DFT results

Within HSEsol, Ti3Se2S2Cl4 (P2) is found to have a volume of the conventional unit cell of 255.2 Å³, a number of formula units Z of 1 and a volume per atom of 23.20 Å³.
Within r2SCAN meta-GGA, LuNi (Pm-3m) is found to have a volume of the conventional unit cell of 35.06 Å³, a number of formula units Z of 1 and a volume per atom of 17.53 Å³.
Within r2SCAN+D3(BJ), WMo3S8 (Pm) is found to have a volume of the conventional unit cell of 218.2 Å³, a number of formula units Z of 1 and a volume per atom of 18.19 Å³.
Within GGA-PBEsol, Tl4C2SeS5 (C2) is found to have a volume of the conventional unit cell of 578.0 Å³ and a number of formula units Z of 2.
SrBiO2Cl (Cmmm) was studied in r2SCAN meta-GGA, where its volume of the conventional unit cell equals 410.0 Å³, its number of formula units Z equals 4 and its volume per atom equals 20.50 Å³.
Hf5ZrS2Se10 (P1) was studied in r2SCAN+D3(BJ), where its volume of the conventional unit cell equals 445.2 Å³, its number of formula units Z equals 1 and its volume per atom equals 24.74 Å³.
Within vdW-DF2, CaCu2Al3 (P6/mmm) is found to have a volume of the conventional unit cell of 110.3 Å³ and a number of atoms in the cell of 6.
LaCu2Al4Si (P4/nmm) was studied in r2SCAN meta-GGA, where its volume of the conventional unit cell equals 279.5 Å³, its number of formula units Z equals 2 and its volume per atom equals 17.47 Å³.
ordered Sn0.25Si0.25Ge0.5 (P-4m2) was studied in r2SCAN meta-GGA, where its volume of the conventional unit cell equals 99.13 Å³, its number of atoms in the cell equals 4 and its volume per atom equals 24.78 Å³.
CdAl2S4 (Pnma) was studied in r2SCAN meta-GGA, where its volume of the conventional unit cell (28 atoms) equals 638.1 Å³.
Ta2Nb2Cr3 (P3m1) was studied in GGA-PBEsol, where its volume of the conventional unit cell equals 105.5 Å³, its number of formula units Z equals 1 and its volume per atom equals 15.07 Å³.
Rh2CoPt3 (Cmmm) was studied in GGA-PBEsol, where its volume of the conventional unit cell (12 atoms) equals 167.4 Å³.
RbPaSe3 (R-3m) was studied in r2SCAN+rVV10, where its volume of the conventional unit cell (hexagonal axes, Z = 9) equals 1561 Å³ and its volume per atom equals 34.68 Å³.
AuCoS2 (P63/mmc) was studied in HSE06 hybrid DFT, where its volume of the conventional unit cell (8 atoms) equals 135.3 Å³.
Within PET-OMat-S (machine-learned potential), Pb2SnSTe2 (Imm2) is found to have a volume of the conventional unit cell (12 atoms) of 382.6 Å³.
CaCdSn6S8 (P-42m) was studied in MACE-MPA-0 (machine-learned potential), where its volume of the conventional unit cell equals 520.5 Å³, its number of formula units Z equals 1 and its volume per atom equals 32.53 Å³.